With HSE06+SOC, we obtain for free holes in CuRbC₂ (No. 131) a S at carrier concentration 1e+18 cm⁻³ and T = 900 K of 842 μV/K, a S at carrier concentration 1e+19 cm⁻³ and T = 900 K of 644 μV/K, a S at carrier concentration 1e+20 cm⁻³ and T = 900 K of 446 μV/K and a S at carrier concentration 1e+21 cm⁻³ and T = 900 K of 246 μV/K.
Calculations on Ru₃WNb₂Ti₂ (No. 99) (P4mm ordering, 33% unlike pairs) with LDA yield a N(E) within ~0.4 eV of E_F of 0.651 states/eV per atom.
Calculations on PdRb₂H₆ (No. 225) (ε_biax = +1% in the (001) plane) with vdW-DF-C09 yield a computed smallest valence-to-conduction band gap at the same k-point of 3.790 eV.
Calculations on PuPb₂Cl₈ (No. 12) with r2SCAN+rVV10 yield an energy above hull (E_hull) of 49 meV atom⁻¹, a cohesive energy of 3.58 eV per atom and a ρ of 4.90 g/cm^3.